1. Pr1 S3 Sc1 [Pnma]: r²SCAN+rVV10 (remark: 4f moments left out) total magnetic moment 0.00 μB per formula unit
2. BaGa4 [I4/mmm]: optB86b-vdW net magnetisation per formula unit 0.00 μB
3. PtSiS3 [Pmma]: r²SCAN+rVV10 magnetic moment 0.00 μB/formula unit
4. KCu5S3 [Aem2]: DFT-r2SCAN net magnetisation per formula unit 0.00 μB
5. Ga2 N1 Ti3 [P4132]: DFT-PBEsol total magnetic moment 0.00 μB per formula unit
6. Ca1 O4 Rh2 [P4122]: DFT-r2SCAN magnetic moment per formula unit 0.00 μB
7. Fe1 Ga1 Pd1 Rh1 [F-43m]: OFR2 (remark: another spin order may be lower) total spin moment 3.42 μB/formula unit
8. Cu2 Gd1 O2 Sc1 Se2 [P4mm]: DFT-r2SCAN magnetic moment 0.00 μB/formula unit
9. O32 Os1 Sn12 Ti3 [Fmmm]: r²SCANh (remark: the magnetic order is undecided) total moment μ_tot 2.00 μB per formula unit
10. PbRhTeO6 [P-31c]: DFT-r2SCAN magnetic moment per formula unit 0.00 μB
11. Cl6 Mn2 Pb1 [P-31m]: DFT (LDA) (remark: other calculations of this phase find no net moment) net magnetic moment 10.00 μB/formula unit
12. Mg1 O5 Si1 Te1 [P-1]: r²SCAN+rVV10 net magnetic moment 0.00 μB per formula unit
13. Cu1 F7 Mg1 Na2 [Imma]: DFT-r2SCAN total magnetic moment 0.00 μB/formula unit
14. Bi1 Na1 O8 Ti4 [R3m]: LAK (remark: another spin order may be lower) total magnetic moment 2.11 μB/formula unit
15. epsilon-FeO(OH) [Pmn21]: DFT-r2SCAN net magnetic moment 0.00 μB/formula unit
16. Co1 Hf1 Si1 [F-43m]: DFT (LDA) net magnetic moment 0.49 μB/formula unit
17. B1 Pt2 [P63/mmc]: r²SCAN+rVV10 total moment μ_tot 0.00 μB per formula unit
18. IrPtSi [P4/nmm]: DFT-r2SCAN magnetic moment 0.00 μB per formula unit
19. Co1 Fe1 Pt1 [P3m1]: DFT-PBE (remark: another spin order may be lower) magnetic moment 4.77 μB/formula unit
20. O6 Se2 Si1 [P42/m]: HSE06+D3 net moment per formula unit 0.00 μB
21. InGa3 [R-3m]: DFT-r2SCAN magnetic moment 0.00 μB/formula unit
22. ScIn2Mn3O9 [P-3c1]: PBE+U total spin moment 0.00 μB per formula unit
23. Cu2 O7 V2 [C2/c]: r²SCAN+U net moment 0.00 μB/formula unit
24. Cu1 Gd1 La1 O4 [I4mm]: DFT-r2SCAN net magnetic moment 0.00 μB per formula unit
25. O32 Pb7 Sr16 Ti1 [P2/m]: DFT-r2SCAN total moment μ_tot 0.00 μB per formula unit
26. Ba1 Sb1 Sc1 [P4/nmm]: DFT-r2SCAN magnetic moment per formula unit 1.94 μB
27. Ba1 Sc8 Zr31 [P-6m2]: DFT-r2SCAN net magnetic moment 0.00 μB per formula unit
28. Fe2 Lu1 [Fd-3m]: RPBE magnetic moment 2.91 μB per formula unit
29. Na4CaPd15 [P4/mmm]: DFT-r2SCAN (remark: the magnetic order is undecided) magnetic moment per formula unit 2.14 μB
30. L10 NiFe [P4/mmm]: PBE+rVV10L magnetic moment 3.25 μB/formula unit
31. Al2 S6 Zn3 [R3]: DFT-HSE06 magnetic moment per formula unit 0.00 μB
32. Hf(CN2)2 [Pbcn]: DFT-r2SCAN total moment μ_tot 0.00 μB per formula unit